Computed values

Within HSE06, PtSi$_4$ in Ccce is found to have a calculated band gap E$_g$ of 0.00 eV.

AlTi$_3$Rh$_6$Ir$_6$ in Fmm2 was studied in HSE06, where its calculated band gap E$_g$ equals 0.00 eV.

Within r2SCAN, TlP in P212121 is found to have a calculated band gap E$_g$ of 0.59 eV.

MnMo$_5$Nb$_6$ in Immm was studied in r2SCAN, where its calculated band gap E$_g$ equals 0.00 eV.

Hg$_3$Cs$_2$S$_4$ in Ibam (on the r2SCAN+rVV10 structure) was studied in r²SCAN with spin-orbit coupling, where its calculated band gap E$_g$ equals 2.29 eV. Experiment gives it a band gap of 2.81 eV (direct).

Ni4ZnO5 in Immm was studied in PBEsol+DMFT (remark: not the ground state), where its calculated band gap E$_g$ equals 3.81 eV.

Within PBEsol+SOC, Ca2P2O7 in C2/m is found to have a calculated band gap E$_g$ of 5.28 eV. In the lab, Ca2P2O7 (phase not stated) shows an optical gap of 8.3 eV.

Within r2SCAN, Hf$_3$NpBa$_4$O$_{12}$ in Im-3m is found to have a calculated band gap E$_g$ of 1.48 eV.

Zn$_2$BaGe$_2$ in P4/nmm was studied in r2SCAN, where its calculated band gap E$_g$ equals 0.00 eV.

Ga$_6$Cu in Cmcm was studied in r2SCAN, where its calculated band gap E$_g$ equals 0.00 eV.

Pt$_5$Ru in Cmmm was studied in PBEsol, where its calculated band gap E$_g$ equals 0.00 eV.

Within HSEsol, lime (CaO) is found to have a calculated band gap E$_g$ of 5.21 eV. When it is measured, the band gap is 7.0 eV (NaCl type, approximate value).

C16H11BrO in P21/c was studied in DD-PBE0+SOC, where its calculated band gap E$_g$ equals 3.74 eV.

Within sX-LDA, LiCu2TaSeS3 in Imm2 is found to have a calculated band gap E$_g$ of 2.54 eV.

K2TmYO4 in P2/m was studied in HSE06 (remark: 4f levels left out), where its calculated band gap E$_g$ equals 5.63 eV.

Li2Si in Pnma was studied in r2SCAN, where its calculated band gap E$_g$ equals 0.00 eV.

Within r2SCAN, CrMn3Ge in Cm is found to have a calculated band gap E$_g$ of 0.00 eV.

Within HSE06, the (010) surface of Sr2Pt2In in C2/c (8.9 Å film) is found to have a calculated band gap E$_g$ of 0.00 eV.

Within HSE06, ZrPbBa$_3$O$_7$ in I4mm is found to have a calculated band gap E$_g$ of 2.52 eV.

Within rev-vdW-DF2, SnNiSe$_3$ in C2/m is found to have a calculated band gap E$_g$ of 0.17 eV.

Within TASK, CdBaGeS$_4$ in P2$_1$/m is found to have a calculated band gap E$_g$ of 3.03 eV. In experiments on CdBaGeS4 (orthorhombic, Fdd2), the band gap is 2.58 eV.

Y$_3$Sb$_2$Te in Immm was studied in r²SCAN+rVV10, where its calculated band gap E$_g$ equals 0.00 eV.

CsNa2AsSe4 in I-42m was studied in HSE06, where its calculated band gap E$_g$ equals 2.44 eV.

Within PBEsol+DMFT, FeIrYB$_2$ in I-4m2 is found to have a calculated band gap E$_g$ of 0.00 eV.